Calculated properties

DFT (r2SCAN) predicts that Y₃ScS₆ [P2₁/m, #11] has an average partial charge on yttrium by Bader partitioning of 2.04 e, an average partial charge on scandium by Bader partitioning of 1.89 e and an average partial charge on sulfur by Bader partitioning of -1.33 e. DFT (r2SCAN) gives Li7AmO6 [R3] an average partial charge on lithium by Bader partitioning of 0.88 e, an average partial charge on americium by Bader partitioning of 2.35 e and an average partial charge on oxygen by Bader partitioning of -1.42 e. DFT (r2SCAN) predicts that Ag₂Cr₂O₇ [C2/m, #12] has an average partial charge on silver by Bader partitioning of 0.91 e, an average partial charge on chromium by Bader partitioning of 2.18 e and an average partial charge on oxygen by Bader partitioning of -0.88 e. r2SCAN+rVV10 gives RbKSeS [P3m1] an average partial charge on rubidium by Bader partitioning of 0.80 e, an average partial charge on potassium by Bader partitioning of 0.80 e, an average partial charge on selenium by Bader partitioning of -0.69 e and an average partial charge on sulfur by Bader partitioning of -0.90 e. DFT (r2SCAN) gives BaSbO₂F [Cmcm, #63] an average partial charge on barium by Bader partitioning of 1.66 e, an average partial charge on antimony by Bader partitioning of 1.87 e, an average partial charge on oxygen by Bader partitioning of -1.32 e and an average partial charge on fluorine by Bader partitioning of -0.88 e. DFT (r2SCAN) predicts that LaNi₂Al₃ [Cmcm, #63] has an average partial charge on lanthanum by Bader partitioning of 1.25 e, an average partial charge on nickel by Bader partitioning of -2.30 e and an average partial charge on aluminum by Bader partitioning of 1.12 e. r2SCAN+rVV10 predicts that 6H hexagonal perovskite RbMgCl₃ has an average partial charge on rubidium by Bader partitioning of 0.88 e, an average partial charge on magnesium by Bader partitioning of 1.74 e and an average partial charge on chlorine by Bader partitioning of -0.88 e. DFT (r2SCAN) gives LiNbO₃ [Pbcm, #57] an average partial charge on lithium by Bader partitioning of 0.91 e, an average partial charge on niobium by Bader partitioning of 2.89 e and an average partial charge on oxygen by Bader partitioning of -1.27 e. DFT (r2SCAN) gives Hf₂Cr₃Mn [C2/m, #12] an average partial charge on hafnium by Bader partitioning of 1.12 e, an average partial charge on chromium by Bader partitioning of -0.48 e and an average partial charge on manganese by Bader partitioning of -0.80 e. DFT (r2SCAN) predicts that Mg₃Ag [P6₃cm, #185] has an average partial charge on magnesium by Bader partitioning of 1.35 e and an average partial charge on silver by Bader partitioning of -4.05 e. DFT (r2SCAN) gives La4Pd5Cu2 [P2/m] an average partial charge on lanthanum by Bader partitioning of 1.50 e, an average partial charge on palladium by Bader partitioning of -0.97 e and an average partial charge on copper by Bader partitioning of -0.57 e. r2SCAN+rVV10 gives C8H8INO [P21/c] an average partial charge on carbon by Bader partitioning of 0.19 e, an average partial charge on hydrogen by Bader partitioning of 0.12 e, an average partial charge on oxygen by Bader partitioning of -1.27 e, an average partial charge on nitrogen by Bader partitioning of -1.36 e and an average partial charge on iodine by Bader partitioning of 0.10 e.